First-principles data

r2SCAN+D3(BJ) gives Al3NSb2 (space group I-4m2, no. 119) a density of states within about 0.2 eV of the Fermi level of 0.101 states/eV per atom.